## BeCd2HgSe4 (space group Pmm2, No. 25)
PBEsol results
volume of the conventional unit cell (8 atoms): 199.7 Å³
volume per atom: 24.96 Å³

## Mg2TaO3 (space group C2/m, No. 12)
PBEsol results
remark: doubtful: it relaxed to a cell whose proportions differ from the given one's by over 8%
volume of the conventional unit cell (12 atoms): 118.9 Å³

## V6WSi (space group Pm-3, No. 200)
optB88-vdW results
volume of the conventional unit cell (8 atoms): 108.9 Å³
volume per atom: 13.61 Å³

## YTaO4 (space group P-4m2, No. 115)
PBEsol results
volume of the conventional unit cell: 67.22 Å³
number of formula units Z: 1

## face-centered cubic Au
revPBE results
volume of the conventional unit cell (4 atoms): 74.23 Å³

## InBN2 (space group P-4m2, No. 115)
PBEsol results
volume of the conventional unit cell (Z = 1): 39.64 Å³

## Ti5Ru (space group P4/mmm)
PBEsol results
volume of the conventional unit cell: 94.46 Å³
number of formula units Z: 1

## ZrTaSi2 (space group Pmmm, No. 47)
PET-OMat-S (machine-learned potential) results
volume of the conventional unit cell: 67.73 Å³
number of atoms in the cell: 4
volume per atom: 16.93 Å³

## ScAgOSe (space group P4/nmm)
SevenNet-l3i5 (machine-learned potential) results
volume of the conventional unit cell (Z = 2): 138.4 Å³
volume per atom: 17.29 Å³

## Sr2LaAlO5 (space group Ima2, No. 46)
HSE06 results
volume of the conventional unit cell (Z = 4): 518.0 Å³
volume per atom: 14.39 Å³

## V2WFe (space group Fm-3m)
PBEsol results
volume of the conventional unit cell (Z = 4): 204.4 Å³

## 1T-HfTe2 (space group P-3m1, No. 164)
r2SCAN+D4 results
volume of the conventional unit cell: 94.44 Å³
number of atoms in the cell: 3

## ZrMo3N4 (space group P-3m1, No. 164)
PBEsol results
volume of the conventional unit cell (8 atoms): 82.09 Å³

## BeHF (space group I2_12_12_1, No. 24)
B1WC results
volume of the conventional unit cell (12 atoms): 127.5 Å³

## LiMn2(PO4)3 (space group P-1, No. 2)
r2SCAN+U results
volume of the conventional unit cell (Z = 2): 409.3 Å³

## Mn2NiAl3 (space group P4/mmm, No. 123)
HSE06 results
remark: doubtful
volume of the conventional unit cell (6 atoms): 85.61 Å³

## SO2 (space group P4_2/mbc, No. 135)
CHGNet 0.3.0+D3(BJ) (machine-learned potential) results
volume of the conventional unit cell: 330.9 Å³
number of formula units Z: 8

## HfTi7MnB18 (space group P6mm, No. 183)
r2SCAN results
volume of the conventional unit cell (Z = 1): 231.9 Å³
volume per atom: 8.590 Å³

## CuCo4AlSe8 (space group F-43m, No. 216)
PBE results
volume of the conventional unit cell (Z = 4): 1042 Å³

## NaCo(SO4)F·2H2O (space group P2_1/m, No. 11)
r2SCAN+U results
volume of the conventional unit cell: 272.7 Å³
number of atoms in the cell: 28
volume per atom: 9.740 Å³

## Ce2NiZn3 (space group Pmm2)
PET-OMat-S (machine-learned potential) results
volume of the conventional unit cell (Z = 1): 119.0 Å³
volume per atom: 19.83 Å³

## NiAs-type VS (space group P6_3/mmc, No. 194)
PBE results
volume of the conventional unit cell: 53.34 Å³
number of formula units Z: 2

## K2LiGaF6 (space group Fm-3m)
PBEsol results
volume of the conventional unit cell: 501.9 Å³
number of atoms in the cell: 40
volume per atom: 12.55 Å³

## MgZnCdSe3 (space group P21)
r2SCAN results
volume of the conventional unit cell (12 atoms): 310.1 Å³

## CaMg5As4 (space group P-3m1, No. 164)
HSE12 results
volume of the conventional unit cell (10 atoms): 222.1 Å³

## L12 FePt3 (space group Pm-3m, No. 221)
r2SCAN results
volume of the conventional unit cell (4 atoms): 58.60 Å³
volume per atom: 14.65 Å³

## MgCd5Se6 (space group P-62m, No. 189)
HSE06 results
volume of the conventional unit cell (12 atoms): 326.8 Å³

## PbVO3 (space group P4mm)
r2SCAN results
volume of the conventional unit cell (5 atoms): 68.35 Å³
volume per atom: 13.67 Å³

## Heusler Ni2CuSn
PBEsol results
volume of the conventional unit cell: 205.2 Å³
number of formula units Z: 4
volume per atom: 12.82 Å³

## In5Ga2Sb7 (space group R3m, No. 160)
MACE-MPA-0 (machine-learned potential) results
volume of the conventional unit cell (hexagonal axes): 1441 Å³
number of atoms in the cell: 42

## CrNiSi2 (space group Pnnm, No. 58)
r2SCAN results
volume of the conventional unit cell: 587.0 Å³
number of formula units Z: 12

## Rb2MnAuF8 (space group C2/m, No. 12)
r2SCAN+U+rVV10 results
volume of the conventional unit cell (24 atoms): 392.4 Å³